Computed values

When Co2Cu3PdSn2 in Fmmm, #69 is calculated with GGA-PBEsol, the volume of the unit cell (Z = 8) is 866.9 Å³ and the volume per atom is 13.54 Å³.
We ran optB88-vdW on AuPSe4 in P-1, #2 and found that its volume of the unit cell (12 atoms) is 352.0 Å³.
We ran HSE on BaP2Zn2 in P-3m1, #164 and found that its volume of the unit cell is 111.5 Å³ and its number of atoms in the cell is 5.
When Ru6Si5Ti in Cmmm, #65 is calculated with r²SCAN, the volume of the unit cell (24 atoms) is 303.2 Å³ and the volume per atom is 12.63 Å³.